[r2SCAN] AlMgY (P-62m, hexagonal): total magnetic moment per formula unit = 0.00 μB
[r2SCAN+rVV10] ScMgSi₂Te₆ (R3, rhombohedral): total magnetic moment per formula unit = 0.00 μB
[r2SCAN] Ta₂CaO₆ (P-31m, trigonal): total magnetic moment per formula unit = 0.00 μB
[r2SCAN+U] PuCa₂Na₃O₆ (C2/m, monoclinic): total magnetic moment per formula unit = 3.0 μB
[r2SCAN] PtHoAs (P6₃/mmc, hexagonal) (remark: 4f moments left out): total magnetic moment per formula unit = 0.00 μB
[PBE+U] Cr₂SrSiO₆ (Cc, monoclinic) (remark: another spin order may be lower): total magnetic moment per formula unit = 6.0 μB
[HSE06] Lu₁₀O₂₃Se₄ (C2/c, monoclinic): total magnetic moment per formula unit = 0.00 μB
[PBEsol] AlPt₄Tm (I4/mmm, tetragonal) (remark: 4f moments left out): total magnetic moment per formula unit = 0.00 μB
[PBE] NiMgSi₂ (Cmcm, orthorhombic): total magnetic moment per formula unit = 0.00 μB
[r2SCAN] Zr₄Si₅Se (Cmcm, orthorhombic): total magnetic moment per formula unit = 0.00 μB
[r2SCAN] cubic perovskite BaMoO3 (Pm-3m): total magnetic moment per formula unit = 0.00 μB
[HSEsol] Al₈Cu₄Ag₃KTe₁₆ (I-4, tetragonal): total magnetic moment per formula unit = 0.00 μB
[HSE06] LaSrO₂F (P3m1, trigonal): total magnetic moment per formula unit = 0.00 μB
[r2SCAN] CoAuIn2 (Cmmm) (remark: doubtful; another spin order may be lower): total magnetic moment per formula unit = 1.50 μB
[r2SCAN] WIn₃O₆ (Amm2, orthorhombic): total magnetic moment per formula unit = 0.00 μB
[MS1] W3Co (Pm-3n) (remark: another spin order may be lower): total magnetic moment per formula unit = 1.92 μB
[PBEsol] NiMnAs (Pmm2, orthorhombic) (remark: another spin order may be lower): total magnetic moment per formula unit = 2.16 μB
[r2SCAN+rVV10] Cd₂AsCl (P-4m2, tetragonal): total magnetic moment per formula unit = 0.00 μB
[PBE] cubic CoSe2 (Pa-3): total magnetic moment per formula unit = 0.88 μB
[HSE06] ErAl2 (P6/mmm) (remark: other calculations of this phase find no net moment): total magnetic moment per formula unit = 3.02 μB
[r2SCAN+rVV10] PuLiH₂Cl₈ (P-1, triclinic): total magnetic moment per formula unit = 0.00 μB
[PBEsol] FeCo3Al2 (P4/mmm): total magnetic moment per formula unit = 5.10 μB
[r2SCAN+rVV10] Ta6W (R-3): total magnetic moment per formula unit = 0.00 μB
[r2SCAN] SnMg₄B₂ (Amm2, orthorhombic): total magnetic moment per formula unit = 0.00 μB
[r2SCAN] ZrCrAgS₄ (P2/m, monoclinic): total magnetic moment per formula unit = 0.00 μB
[r2SCAN] TiGeO₄ (Cmcm, orthorhombic): total magnetic moment per formula unit = 0.00 μB
[PBEsol+SOC] CrFeCoPb (F-43m) (remark: another spin order may be lower): total magnetic moment per formula unit = 3.07 μB
[r2SCAN] NiFe₃Si (P2₁3, cubic): total magnetic moment per formula unit = 8.66 μB
[vdW-DF-cx] GaIr₂Fe₄Si (P-4m2, tetragonal): total magnetic moment per formula unit = 9.65 μB
[r2SCAN] GaHgMg₂ (Fm-3m, cubic): total magnetic moment per formula unit = 0.00 μB
[r2SCAN] SnHgAg₂S₄ (I-42m, tetragonal): total magnetic moment per formula unit = 0.00 μB
[r2SCAN] IrOsTa (Cmmm, orthorhombic): total magnetic moment per formula unit = 0.00 μB